Computed values

Compound, Space group, Method, Result
rocksalt silver(I) bromide, "Fm-3m, #225", DFT (PBEsol), conventional cell volume (8 atoms) 182.6 Å³; volume per atom 22.82 Å³
monoclinic In₂AsP, "Cm, #8", r2SCAN meta-GGA, conventional cell volume 433.3 Å³; number of formula units Z 4
Fe2P-type Pt2Ge, P-62m, HISS+SOC, unit cell volume 135.7 Å³; number of formula units Z 3
tetragonal W₂Ta, "I4/mmm, #139", PET-OMAD-S (machine-learned potential), volume of the conventional unit cell (Z = 2) 97.74 Å³; volume per atom 16.29 Å³
orthorhombic CuPtTi₄, "Cmmm, #65", MACE-MPA-0 (machine-learned potential), cell volume V 187.8 Å³; number of atoms in the cell 12
orthorhombic TlNa₂Br₅, "Cmcm, #63", r2SCAN+rVV10, volume of the unit cell (Z = 4) 1067 Å³
tetragonal Al₅CoAg₄, "P4/mmm, #123", DFT (PBEsol), unit cell volume (Z = 1) 151.2 Å³; volume per atom 15.12 Å³
LiMn4GaSe6, P63, r2SCAN meta-GGA, volume of the conventional unit cell 589.0 Å³; number of atoms in the cell 24
orthorhombic ordered Sr₀.₅Ca₀.₅N₆, "F222, #22", SevenNet-l3i5 (machine-learned potential), cell volume 818.8 Å³; number of atoms in the cell 56
Sr3Ga3Si2GeH3, R3, DFT (PBEsol), "unit cell volume (hexagonal axes, 36 atoms) 657.2 Å³; volume per atom 18.26 Å³"
orthorhombic ScSBr, "Pmmn, #59", rev-vdW-DF2, unit cell volume (Z = 2) 151.5 Å³
tetragonal NbTi, "I4₁/amd, #141", DFT (PBEsol), unit cell volume 269.9 Å³; number of formula units Z 8
orthorhombic Zn₃LaCa, "Cmcm, #63", r2SCAN meta-GGA, unit cell volume 483.6 Å³; number of formula units Z 4
Cs3Co2O5, C2/m, r2SCAN+U, unit-cell volume 830.0 Å³; number of atoms in the cell 40; volume per atom 20.75 Å³
In3AlP3Bi, Pm, PET-OMAD-S (machine-learned potential), volume of the unit cell (Z = 1) 213.4 Å³
orthorhombic VMoTa₂S₈, "Pmm2, #25", HSE06+D3(BJ), cell volume V (Z = 1) 210.9 Å³